Calculated properties

orthorhombic InAl2P3 [Imm2, #44] / DFT-HSE06 / minimum vertical separation between the two lowest conduction bands near the CBM (HSE06, up to 5 eV): 0.66 eV
tetragonal Zn2GeS4 [I-42m, #121] / DFT-HSE06 / minimum vertical separation between the two lowest conduction bands near the CBM (HSE06, up to 5 eV): 0.72 eV / HSE06 mean effective mass m* of the heavier charge carrier: 1.12 m_0